1. KMnPaSe4 (space group #11): r²SCAN+rVV10 sizes of spin moments (with spin-orbit coupling, Mn) 3.96 μB, sizes of spin moments (with spin-orbit coupling, Pa) 0.16 μB
2. La6NiRuIn2 (space group R-3): r²SCAN colour CIELAB (L*) 81, colour CIELAB (a*) -3, colour CIELAB (b*) 10, colour CIELAB (C*) 10
3. 1L WSe2 in contact with Pd(110): r²SCAN+rVV10 with HSE06 band edges (remark: this method failed a lab check: a barrier's change between two contacts, against spectra) electron barrier 1.06 eV, hole barrier 0.687 eV
4. Cu6HfY (space group #25): r²SCAN unscreened plasma energy of free electrons 4.10 eV, least unscreened plasma energy over polarisations 3.41 eV, lowest plasmon 13.64 eV, plasmonic quality −ε1/ε2 at 633 nm 0.25, sunlight absorbed by an opaque piece 38 %, daylight through a 10 nm film 31 %
5. Sr7CaN3 (space group P3m1): r²SCAN+rVV10 exfoliation energy 64.3 meV/Å², exfoliation energy 301 meV/atom, exfoliation energy from a better stacking 66.1 meV/Å², layer states at Fermi level 0.46 per eV per atom, layer work function 3.38 eV
6. orthorhombic B2Os: HSE06 with spin–orbit coupling undoped carriers of each sign (300 K) 4.1e+21 per cm³, undoped carriers of each sign (600 K) 4.1e+21 per cm³, undoped carriers of each sign (900 K) 4.2e+21 per cm³
7. trigonal Se: r²SCAN+D3(BJ) (remark: doubtful: two programs disagree under rev-vdW-DF2) lattice constant a 4.317 Å, lattice constant c 5.021 Å, mean distance to the nearest neighbour 2.383 Å, shortest distance from Se to its first shell of neighbours 2.383 Å, longest distance from Se to its first shell of neighbours 2.383 Å; vs expt.: a = 4.36, c = 4.95 Å (gray, 298 K)
8. Ge2Si (space group #70): LDA density of states within about 0.2 eV of the Fermi level 0.441 states/eV per atom
9. C15H9F9Sn (space group #2): r²SCAN+rVV10 electrons per atom (filled shells, Sn 5s) 1.0, band centre from the valence band top (filled shells, Sn 5s) -6.24 eV, electrons per atom (filled shells, Sn 5p) 1.8, band centre from the valence band top (filled shells, Sn 5p) -2.37 eV, electrons per atom (filled shells, C 2p) 2.6, band centre from the valence band top (filled shells, C 2p) -4.70 eV
10. Cu2NiO5W (space group #2): r²SCAN+U calculated least direct gap 0.30 eV
11. C7H16N2O4 (space group #4): r²SCAN+rVV10 electron mass (along b) 2.6 m_e, electron mass (at 4° from the normal to the bc plane) 8.0 m_e, electron mass (at 4° from c) 20 m_e
12. melilite-type O7Si2Sr2Zn, Al replacing Si: HSE (remark: further charges may be stable) transition level above valence band (+1/0) 0.61 eV, transition level below conduction band (+1/0) 5.20 eV, transition level above valence band (0/-1) 0.94 eV, transition level below conduction band (0/-1) 4.87 eV
13. Ni4Be4P (space group R3m): r²SCAN calculated band gap 0.0 eV
14. ordered FeSe1.5S0.5 (space group #6): r²SCAN (remark: signs depend on the cell's orientation) Pockels coefficient (r11) 0.88 pm/V, Pockels coefficient (r21) 0.63 pm/V, Pockels coefficient (r31) 0.49 pm/V, Pockels coefficient (r13) -0.44 pm/V, Pockels coefficient (r23) -0.43 pm/V, Pockels coefficient (r62) 0.30 pm/V
15. Ni8Pt2Sb (space group #12): r²SCAN with spin–orbit coupling magnetic anisotropy constant 4.57 MJ/m³, magnetic anisotropy energy 0.48 meV per magnetic atom, magnetic hardness parameter 6.17, bound on the energy product 30 kJ/m³, spin magnetisation 0.39 T
16. Br3Ca2EuSb (space group #123): r²SCAN+rVV10 shifted to the HSE06 gap refractive index at 589 nm (across c) 2.11, refractive index at 589 nm (along c) 2.14
17. Al11Co4 (space group #2): r²SCAN unscreened plasma energy of free electrons 3.23 eV, least unscreened plasma energy over polarisations 2.53 eV, lowest plasmon 18.55 eV, sunlight absorbed by an opaque piece 46 %, daylight through a 10 nm film 21 %, width of hyperbolic range 0.00 eV
18. BO3PSr3 (space group #194), C replacing P: r²SCAN with HSE06 band edges emission width at 300 K (hole capture at charge -1) 0.44 eV
19. AlBaMgSn2 (space group #119): r²SCAN formation energy -0.4 eV per atom
20. Ru2Sc2Ti (space group #65): r²SCAN volume 18 Å³ per atom
21. ordered Mg0.5Hg0.5S (space group #141), on the lattice of MgCdS2: GAM calculated band gap 0.0 eV
22. ordered Ba0.25Sr0.75O (space group #65): mBEEF hole mass (harmonic mean over directions) 1.340 m_e
23. Ag2Au2In (space group #12): r²SCAN mean Bader charge (Ag) 0.07 e, mean Bader charge (Au) -0.43 e, mean Bader charge (In) 0.72 e
24. Ba2Sb2Te3 (space group #166): r²SCAN+rVV10 formation energy -1.1 eV per atom
25. InMnSe3Y (space group #63): r²SCAN+rVV10 energy above hull 64 meV/atom, cohesive energy 4.36 eV/atom, density 5.18 g/cm³
26. Al2BaO7Sb2 (space group #155): r²SCAN electron density of states mass 3.4 m_e, effective density of conduction states at 300 K 1.6e+20 per cm³, distance to the next conduction band 1.21 eV, hole mass 2.3 m_e, hole density of states mass 2.4 m_e, effective density of valence states at 300 K 9.2e+19 per cm³
27. Mg3ZnO4 (space group Pm-3m), (100) surface, ending in Mg2O2 over MgZnO2, from the bulk band edges: r²SCAN surface electron affinity 1.3 eV
28. Ga4Pt5Y2 (space group #69): r²SCAN formation energy -0.9 eV per atom
29. ordered Hg0.5Cd0.5S (space group #31), (100) face, outermost layer HgCdS2, subsurface HgCdS2, from the bulk band edges: r²SCAN+rVV10 surface ionization energy 5.8 eV
30. Au2MnNb (space group #123): r²SCAN log moment slope with log volume 0.45, hydrostatic bulk modulus 150 GPa
31. 65.8TiO2–20.8Ta2O5–13.4Al2O3 glass (mol%): r²SCAN with HSE06's shift (remark: a learned potential made the glass) calculated Tauc gap 4.157 eV, refractive index at 633 nm 2.188
32. AlAs5GaIn2Sb (space group #8), +3% uniaxial strain along [001]: r²SCAN lowest optical phonon at the zone centre (negative if imaginary) 43.02 cm⁻¹